Computed values

compound	symmetry	functional	result
B₄P₂AsSb	P4̄m2, tetragonal	DFT (r2SCAN)	lowest optical phonon at the zone centre (negative if imaginary) 131.4 cm⁻¹; mean linear thermal expansion coefficient at 300 K 3.828 10⁻⁶/K; thermal expansion coefficient across the c axis at 300 K 3.738 10⁻⁶/K; thermal expansion coefficient along the c axis at 300 K 4.008 10⁻⁶/K; mean Grüneisen parameter at 300 K 0.821; heat capacity at constant pressure at 300 K 131.60 J/(mol K)
PbCu₂Y	Fm3̄m, cubic	DFT (PBEsol)	lowest optical phonon at the zone centre (negative if imaginary) 106.4 cm⁻¹; mean linear thermal expansion coefficient at 300 K 18.21 10⁻⁶/K; mean Grüneisen parameter at 300 K 2.087; heat capacity at constant pressure at 300 K 101.52 J/(mol K); entropy at 298.15 K 177.20 J/(mol K)
hexagonal lithium zinc antimonide (LiZnSb)	P6₃mc, hexagonal	DFT (r2SCAN)	vibrational entropy (50 K) 13.2 J/(mol K); vibrational entropy (100 K) 39.3 J/(mol K); vibrational entropy (200 K) 81.0 J/(mol K); vibrational entropy (298 K) 108.6 J/(mol K); vibrational entropy (600 K) 159.6 J/(mol K); vibrational entropy (1000 K) 197.4 J/(mol K)
Zn₆Zr₃Sc	P2₁/m, monoclinic	DFT (r2SCAN)	energy above hull 85 meV/atom; cohesive energy 3.28 eV/atom; states at Fermi level 0.53 per eV per atom; unenhanced Sommerfeld coefficient 12.4 mJ/(mol K²); density 6.76 g/cm³